Computed values

formula, symmetry, method, ΔEf [eV atom⁻¹]
Hf₂₆N₃₅, "C2/m, #12", r2SCAN, -1.8